Computed values

## V4CrIr (Cmmm)
r2SCAN meta-GGA results
elastic stiffness constant C11: 323 GPa
elastic stiffness constant C12: 88.6 GPa
elastic stiffness constant C13: 150 GPa
elastic stiffness constant C22: 351 GPa
elastic stiffness constant C23: 100 GPa
elastic stiffness constant C33: 339 GPa

## boron carbide (Cm, monoclinic), (010) facet
r2SCAN+rVV10 results
E_vac − E_VBM: 5.6 eV

## TaRh₂Au (Pmmn, orthorhombic)
r2SCAN meta-GGA results
reflectivity at 450 nm: 53 %
reflectivity at 550 nm: 57 %
reflectivity at 633 nm: 55 %
reflectivity at 650 nm: 55 %

## Tb₂CuGe₄O₁₂ (P-1, triclinic), at a temperature of 600 K
r2SCAN meta-GGA results
cutoff frequency for 50% of the phonon heat transport: 50 cm⁻¹
cutoff frequency for 90% of the phonon heat transport: 223 cm⁻¹